DFT (r2SCAN) gives monoclinic AuCu$_6$Pd$_3$ [#11] a partial DOS of Pd 4d states at E$_F$ per eV and Pd atom of 0.30, a partial DOS of Cu 3d states at E$_F$ per eV and Cu atom of 0.12 and a partial DOS of Au 5d states at E$_F$ per eV and Au atom of 0.053.
r2SCAN+rVV10 with HSE06 band edges predicts that the point defect Te$_\text{Cd}$ in cubic Cd$_4$Se$_3$Te [#215] has a no. of unpaired e⁻ (charge +2) of 0.00, a no. of unpaired e⁻ (charge +1) of 1 and a no. of unpaired e⁻ (charge 0) of 0.00.
r2SCAN+D3(BJ) gives HfPtSSe3 [P3m1] (remark: without LO-TO splitting) a highest phonon wavenumber at q = 0 (without LO–TO splitting) of 308 cm-1.
r2SCAN+rVV10 predicts that orthorhombic Y$_3$Ge$_5$(001) with a tetragonal BaNb$_4$O$_6$(001) overlayer has a work of separation per unit area of 1.24 J/m2, a shortest distance across the interface of 2.29 Å and a Φ(BaNb$_4$O$_6$) − Φ(Y$_3$Ge$_5$) of -1.57 eV.